r2SCAN+U run on NaZr2VF11 (C2/m) finished: shear modulus = 28.3 GPa, elastic modulus = 74.8 GPa, transverse contraction ratio = 0.32, calculated density = 3.55 g/cm^3, bulk modulus −V(∂P/∂V) = 66.6 GPa, A^U = 6.5
r2SCAN+rVV10 run on stannite Cu₂HgSiTe₄ finished: shear modulus = 24 GPa, elastic modulus = 63 GPa
r2SCAN meta-GGA run on EuNi₅As₃ (Cmcm) finished: shear modulus = 56.2 GPa, elastic modulus = 148 GPa, transverse contraction ratio = 0.32, calculated density = 8.44 g/cm^3, bulk modulus −V(∂P/∂V) = 138 GPa, A^U = 0.38
r2SCAN meta-GGA run on LiEuIrH₆ (F4̄3m) finished: shear modulus = 9.9 GPa, elastic modulus = 27.7 GPa, transverse contraction ratio = 0.39, calculated density = 6.33 g/cm^3, bulk modulus −V(∂P/∂V) = 42.8 GPa, A^U = 5.0
r2SCAN+U run on CoNb₂(P₂O₇)₃ (P2₁/c) finished: shear modulus = 45 GPa, elastic modulus = 97 GPa
r2SCAN meta-GGA run on Mg6AgZn2 (P-3m1) finished: shear modulus = 17.8 GPa, elastic modulus = 48.0 GPa, transverse contraction ratio = 0.34, calculated density = 3.72 g/cm^3, bulk modulus −V(∂P/∂V) = 51.5 GPa, A^U = 8.3
r2SCAN meta-GGA run on dysprosium sulfide fluoride (DySF) (P4/nmm) finished: shear modulus = 64 GPa, elastic modulus = 163 GPa
r2SCAN+U run on Ba2NiPdO5 (Cmc21) finished: shear modulus = 37.4 GPa, elastic modulus = 98.0 GPa, transverse contraction ratio = 0.31, calculated density = 6.36 g/cm^3, bulk modulus −V(∂P/∂V) = 81.1 GPa, A^U = 0.83
r2SCAN+rVV10 run on Y8AsTe3S3 (R-3m) finished: shear modulus = 43.0 GPa, elastic modulus = 108 GPa, transverse contraction ratio = 0.25, calculated density = 5.39 g/cm^3, bulk modulus −V(∂P/∂V) = 73.2 GPa, A^U = 0.92
r2SCAN+rVV10 run on ordered Zr₀.₅Ti₀.₅Te₂ (P2/m) finished: shear modulus = 20 GPa, elastic modulus = 49 GPa
r2SCAN meta-GGA run on V₂PdPt (Cmmm) finished: shear modulus = 101 GPa, elastic modulus = 258 GPa, transverse contraction ratio = 0.28, calculated density = 11.8 g/cm^3, bulk modulus −V(∂P/∂V) = 191 GPa, A^U = 1.5
r2SCAN meta-GGA run on CrMnSb₂ (P3̄m1) finished: shear modulus = 36.8 GPa, elastic modulus = 93.2 GPa, transverse contraction ratio = 0.26, calculated density = 6.71 g/cm^3, bulk modulus −V(∂P/∂V) = 66.0 GPa, A^U = 0.49